Calculated properties

[a learned potential, at 300 K with vibrations, on a structure that the potential relaxed and DFT didn't] orthorhombic CoMn₉N₁₂Zn₂ (Fmmm): volume at 300 K with vibrations by a learned potential = 9.23 Å³ per atom